{"formula": "Ta-Nb-Pt compound Ta4Nb3Pt", "sg": "P4/mmm", "xc": "r2SCAN", "real part of the dielectric function at 633 nm": -5.6, "imaginary part of the dielectric function at 633 nm": 27}
{"formula": "Ag2SnTeSe2", "sg": "Cmc21", "case": "(101) surface", "xc": "r²SCAN+rVV10", "surface formation energy [J/m^2]": 0.38}
{"formula": "SrNi2Fe(PO4)3", "sg": "Imma", "case": "(010) face, outermost layer half a plane of O, subsurface half a plane of SrPO2, half a plane of O and NiO2", "xc": "r²SCAN+U", "surface formation energy [J/m^2]": 0.79}
{"formula": "Na4SnO3", "sg": "Cc", "xc": "HSE06", "computed energy gap [eV]": 2.62}
{"formula": "rubidium vanadium arsenide Rb2VAs2", "sg": "Ibam", "xc": "HSE06", "computed energy gap [eV]": 0.82}
{"formula": "NaInI2", "sg": "R3m", "xc": "r²SCAN+rVV10", "cell volume per atom [Å3/atom]": 36.8}
{"formula": "rubidium gold telluride RbAuTe2", "sg": "P4/mbm", "xc": "HSE06", "computed minimum direct band gap [eV]": 1.70, "computed Eg^SOC [eV]": 1.03}
{"formula": "Zr-Fe-Co compound ZrFeCo4", "sg": "F-43m", "xc": "HISS", "computed energy gap [eV]": 0.00}
{"formula": "potassium erbium scandium oxide K4Er3ScO8", "sg": "R-3m", "case": "V_O center, site 18h at 0.16 0.84 0.56", "xc": "r²SCAN with HSE06 band edges", "remark": "further charges may be stable", "0–0 transition energy for electron capture starting from charge state +2 [eV]": 2.80, "reorganization energy for electron capture by the q = +2 defect [eV]": 0.95, "⟨ħω⟩ (e⁻ capture, initial q = +2) [meV]": 48, "S (Huang–Rhys, lower bound) for e⁻ capture at q = +2": 19.8, "configuration-coordinate crossing-point barrier for electron capture by the +2 charge state [eV]": 0.89, "PL peak position for radiative electron capture by the +2 charge state [eV]": 1.85}
{"formula": "Zr-V-Mn compound ZrV2Mn3", "sg": "P4/mmm", "xc": "r2SCAN", "Zr magnetic moment [Bohr magnetons]": -0.68, "V magnetic moment [Bohr magnetons]": -2.09}
{"formula": "Y5Ir2Sb", "sg": "Fmmm", "case": "neutral Sb vacancy, 32-atom cell", "xc": "HSE06", "average DOS within approximately ±0.4 eV of the Fermi level [states/eV per atom]": 0.679}
{"formula": "U2W3Si4", "sg": "P21/c", "xc": "r2SCAN", "bulk elastic modulus [GPa]": 177}
{"formula": "lanthanum iridium palladium telluride La4IrPdTe2", "sg": "P2/m", "xc": "r²SCAN+rVV10", "plasma frequency [eV]": 2.91, "RMS Fermi velocity [×10⁵ m/s]": 3.50, "resistivity–mean free path product (ρλ) [×10⁻¹⁶ Ω m²]": 22.8, "smallest principal plasma frequency [eV]": 2.68, "largest principal plasma frequency [eV]": 3.13, "ρλ product along the best axis [×10⁻¹⁶ Ω m²]": 20.9}
{"formula": "gallium indium sulfide Ga3InS6", "sg": "R3", "xc": "r2SCAN", "remark": "doubtful", "mean electronic dielectric constant ε∞": 8.979, "zero-frequency electronic refractive index (directional average)": 2.997}
{"formula": "magnesium aluminum gallium telluride Mg2AlGa3Te8", "sg": "C2", "xc": "LDA", "hole effective mass (harmonic mean over directions) [m_e]": 0.315}
{"formula": "SnP3O9", "sg": "P-6c2", "xc": "r2SCAN", "Vzz at the Sn nucleus [×10²¹ V/m²]": -3.98, "asymmetry parameter of the electric field gradient at Sn": 0.00, "Vzz at the P nucleus [×10²¹ V/m²]": 6.20, "asymmetry parameter of the electric field gradient at P": 0.97}